First-principles data

We ran r²SCAN+rVV10 on Na6SrBr8 (space group Fm-3m) and found that its volume is 28.0 Å³/atom.
When MgIn (space group R-3m) is calculated with DFT (r2SCAN), the nearest neighbours (Mg–In) is 3.07 Å.
We ran DFT (r2SCAN) on SiO2 (space group Pna2_1) and found that its hole mass (along b) is 2.3 m_e, its hole mass (along a) is 2.5 m_e and its hole mass (along c) is 6.3 m_e.
We ran HSE06 + spin-orbit coupling on the InGaSb (In fraction 0.8125)/InAlSb (In fraction 0.75) interface, coherently strained to (110)-oriented In0.8125Ga0.1875Sb and found that its electron barrier from the first layer into the second is 0.313 eV, its hole barrier from the first layer into the second is 0.105 eV, its computed first layer's gap is 0.087 eV and its computed second layer's gap is 0.504 eV.